Crystal; Space group; Method; Remark; Magnetization M [μB per atom]
RbNaTiO3; Cmcm; r2SCAN+rVV10; -; 0.00
B2 Mo1 V1; Amm2, #38; DFT-r2SCAN; -; 0.00
Cl3 F1 Nb2 O2; C2, #5; r2SCAN+rVV10; -; 0.00
Ca2 K1 S12 Sr2 Ta3; I4̄2d, #122; DFT-r2SCAN; -; 0.00
Ga1 Pd2 Si1; Fm3̄m, #225; DFT-PBEsol; -; 0.00
Bi1 S3 Sb1; Pnma, #62; r2SCAN+rVV10; -; 0.00
Hf1 Mo1 Ta1; Imma, #74; DFT-PBEsol; -; 0.00
aluminum thiophosphate; P4̄2c, #112; rev-vdW-DF2; -; 0.00
MgPuO₂(OH)₄·2H₂O; P1̄, #2; r2SCAN+rVV10; the magnetic order is undecided; 0.11
Ga1 In1 Sr1; Pnma, #62; DFT-r2SCAN; -; 0.00
Cs2Rb3Sc5O10; C2/m; r2SCAN+rVV10; -; 0.00
rhombohedral CH₃NH₃GeCl₃; -; DFT-r2SCAN; -; 0.00
ThCr2Si2-type TlCo₂Se₂; -; r2SCAN+rVV10; -; 0.00
CaMn2As2; P-3m1; DFT-r2SCAN; -; 0.00
Ti2NiOsP2; Pmc21; DFT-r2SCAN; -; 0.00
Hf2 Ni1 Pt1; Pmc2₁, #26; DFT-r2SCAN; -; 0.00
scandium diboride; I4₁/amd, #141; DFT-r2SCAN; -; 0.00
K2 Mg1 O6 Te2; R3̄m, #166; DFT-r2SCAN; -; 0.00
Ba1 Bi1 Na1; P6̄2m, #189; DFT-HSE06; -; 0.00
At1 Ba1 H1; P6̄m2, #187; r2SCAN+rVV10; -; 0.00
K1 S2 Ti1; P6₃/mmc, #194; DFT-r2SCAN; -; 0.00
Na4ZnUO6; P3112; DFT-r2SCAN; -; 0.00
Cs3AgTe2; R-3c; DFT-r2SCAN; -; 0.00
Ga1 Ir4 Li1 Mn2; R3̄m, #166; DFT-r2SCAN; -; 0.00